First-principles data

NbSnO₃Cl in Cc
functional: r2SCAN
total spin moment per formula unit: 0.00 μB